crystal  symmetry  method  result
orthorhombic CaPtCu  Imma, No. 74  r2SCAN meta-GGA  N_3d(EF) of Ca in states/(eV·Ca atom) 0.18; N_5d(EF) of Pt in states/(eV·Pt atom) 0.12; N_3d(EF) of Cu in states/(eV·Cu atom) 0.066
triclinic MnCu4Zn7  P-1, No. 2  r2SCAN meta-GGA  N_3d(EF) of Mn in states/(eV·Mn atom) 0.55; N_3d(EF) of Cu in states/(eV·Cu atom) 0.072; N_3d(EF) of Zn in states/(eV·Zn atom) 0.007
Sc6Mg5Ag  Cmmm  r2SCAN meta-GGA  N_3d(EF) of Sc in states/(eV·Sc atom) 1.40; N_4d(EF) of Ag in states/(eV·Ag atom) 0.11
CaCo2AsN  Cmcm  r2SCAN meta-GGA  N_3d(EF) of Ca in states/(eV·Ca atom) 0.20; N_3d(EF) of Co in states/(eV·Co atom) 0.99; N_4s(EF) of As in states/(eV·As atom) 0.028; N_4p(EF) of As in states/(eV·As atom) 0.19; N_2p(EF) of N in states/(eV·N atom) 0.51
monoclinic Tm4Ni2InGe4  C2/m, No. 12  r2SCAN meta-GGA  N_5d(EF) of Tm in states/(eV·Tm atom) 0.32; N_3d(EF) of Ni in states/(eV·Ni atom) 0.39; N_5s(EF) of In in states/(eV·In atom) 0.013; N_5p(EF) of In in states/(eV·In atom) 0.14; N_4s(EF) of Ge in states/(eV·Ge atom) 0.012; N_4p(EF) of Ge in states/(eV·Ge atom) 0.16
Pd2Ag3Au  P-3m1  r2SCAN meta-GGA  N_4d(EF) of Pd in states/(eV·Pd atom) 0.63; N_4d(EF) of Ag in states/(eV·Ag atom) 0.042; N_5d(EF) of Au in states/(eV·Au atom) 0.073
PdAu2Ga8  C2/m  r2SCAN meta-GGA  N_4d(EF) of Pd in states/(eV·Pd atom) 0.15; N_5d(EF) of Au in states/(eV·Au atom) 0.093; N_4s(EF) of Ga in states/(eV·Ga atom) 0.097; N_4p(EF) of Ga in states/(eV·Ga atom) 0.26
orthorhombic Sc2Ir3Al9  Cmcm, No. 63  r2SCAN meta-GGA  N_3d(EF) of Sc in states/(eV·Sc atom) 0.72; N_5d(EF) of Ir in states/(eV·Ir atom) 0.27; N_3p(EF) of Al in states/(eV·Al atom) 0.21
monoclinic Ba3CuSn3  C2/m, No. 12  r2SCAN meta-GGA  N_5d(EF) of Ba in states/(eV·Ba atom) 0.41; N_3d(EF) of Cu in states/(eV·Cu atom) 0.13; N_5s(EF) of Sn in states/(eV·Sn atom) 0.009; N_5p(EF) of Sn in states/(eV·Sn atom) 0.54
tetragonal FePdPt2  P4/mmm, No. 123  r2SCAN meta-GGA  N_3d(EF) of Fe in states/(eV·Fe atom) 0.76; N_4d(EF) of Pd in states/(eV·Pd atom) 0.59; N_5d(EF) of Pt in states/(eV·Pt atom) 0.41
Sc4GeTe3  I4/mmm  r2SCAN meta-GGA  N_3d(EF) of Sc in states/(eV·Sc atom) 0.84; N_4s(EF) of Ge in states/(eV·Ge atom) 0.002; N_4p(EF) of Ge in states/(eV·Ge atom) 0.076; N_5s(EF) of Te in states/(eV·Te atom) 0.004; N_5p(EF) of Te in states/(eV·Te atom) 0.048
tetragonal Mn3PdPt12  P4/mmm, No. 123  r2SCAN meta-GGA  N_3d(EF) of Mn in states/(eV·Mn atom) 0.16; N_4d(EF) of Pd in states/(eV·Pd atom) 0.68; N_5d(EF) of Pt in states/(eV·Pt atom) 0.80
tetragonal Ta4SiP  P4/mcc, No. 124  r2SCAN meta-GGA  N_5d(EF) of Ta in states/(eV·Ta atom) 0.76; N_3p(EF) of Si in states/(eV·Si atom) 0.074; N_3p(EF) of P in states/(eV·P atom) 0.080
orthorhombic Co5Pd  Cmmm, No. 65  r2SCAN meta-GGA  N_3d(EF) of Co in states/(eV·Co atom) 0.85; N_4d(EF) of Pd in states/(eV·Pd atom) 0.36
orthorhombic CaMgAu  Pnma, No. 62  r2SCAN meta-GGA  N_3d(EF) of Ca in states/(eV·Ca atom) 0.48; N_5d(EF) of Au in states/(eV·Au atom) 0.038
trigonal Sc2AgGa3  P3m1, No. 156  r2SCAN meta-GGA  N_3d(EF) of Sc in states/(eV·Sc atom) 0.41; N_4d(EF) of Ag in states/(eV·Ag atom) 0.039; N_4s(EF) of Ga in states/(eV·Ga atom) 0.017; N_4p(EF) of Ga in states/(eV·Ga atom) 0.11
tetragonal Sr2RhO4  I4/mmm, No. 139  r2SCAN meta-GGA  N_4d(EF) of Sr in states/(eV·Sr atom) 0.037; N_4d(EF) of Rh in states/(eV·Rh atom) 1.16; N_2p(EF) of O in states/(eV·O atom) 0.20
trigonal Ba3ScRu2O9  P-3m1, No. 164  r2SCAN meta-GGA  N_5d(EF) of Ba in states/(eV·Ba atom) 0.025; N_3d(EF) of Sc in states/(eV·Sc atom) 0.066; N_4d(EF) of Ru in states/(eV·Ru atom) 0.84; N_2p(EF) of O in states/(eV·O atom) 0.087
Y2InAl  Amm2  r2SCAN meta-GGA  N_4d(EF) of Y in states/(eV·Y atom) 0.88; N_5s(EF) of In in states/(eV·In atom) 0.008; N_5p(EF) of In in states/(eV·In atom) 0.31; N_3p(EF) of Al in states/(eV·Al atom) 0.31
Sc2ZrNi4Ge4  Immm  r2SCAN meta-GGA  N_3d(EF) of Sc in states/(eV·Sc atom) 0.52; N_4d(EF) of Zr in states/(eV·Zr atom) 0.97; N_3d(EF) of Ni in states/(eV·Ni atom) 0.69; N_4s(EF) of Ge in states/(eV·Ge atom) 0.014; N_4p(EF) of Ge in states/(eV·Ge atom) 0.28
tetragonal Ca2IrInN  P4/mmm, No. 123  r2SCAN meta-GGA  N_3d(EF) of Ca in states/(eV·Ca atom) 0.28; N_5d(EF) of Ir in states/(eV·Ir atom) 0.66; N_5s(EF) of In in states/(eV·In atom) 0.11; N_5p(EF) of In in states/(eV·In atom) 0.75; N_2p(EF) of N in states/(eV·N atom) 0.31
cubic Er4Ir7Ge6  Im-3m, No. 229  r2SCAN meta-GGA  N_5d(EF) of Er in states/(eV·Er atom) 0.34; N_5d(EF) of Ir in states/(eV·Ir atom) 0.35; N_4s(EF) of Ge in states/(eV·Ge atom) 0.008; N_4p(EF) of Ge in states/(eV·Ge atom) 0.11
orthorhombic Tm2ReB6  Pbam, No. 55  r2SCAN meta-GGA  N_5d(EF) of Tm in states/(eV·Tm atom) 0.15; N_5d(EF) of Re in states/(eV·Re atom) 0.82; N_2p(EF) of B in states/(eV·B atom) 0.083
orthorhombic Ba3CmSe7  Imm2, No. 44  r2SCAN+rVV10  N_5d(EF) of Ba in states/(eV·Ba atom) 0.14; Cm-6d N(EF) in states per eV per Cm atom 0.088; Cm-5f N(EF) in states per eV per Cm atom 0.18; N_4p(EF) of Se in states/(eV·Se atom) 0.68